{"formula": "Mg2VO3", "sg": "P-3m1", "case": "V(2p3/2) photoemission peak", "xc": "r2SCAN+U", "core-level binding energy referenced to the VBM [eV]": 515.09}
{"formula": "Li2Se(110) [Fm-3m] covered by CaTiO3(100) [Pnma]", "xc": "r2SCAN+rVV10 with HSE06 band edges", "valence band offset (CaTiO3 relative to Li2Se) [eV]": -2.30, "conduction band offset (CaTiO3 relative to Li2Se) [eV]": -2.05}
{"formula": "La5Sc2Mg", "sg": "I4mm", "xc": "r²SCAN", "absorptive part of the interband relative permittivity at 3 eV": 8.4, "absorptive part of the interband relative permittivity at 5 eV": 3.7}
{"formula": "Nb4N5", "sg": "I4/m", "case": "P_N defect (4-fold site), 20% P doping", "xc": "vdW-DF", "DOS near EF (about ±0.4 eV) [states/eV per atom]": 0.465}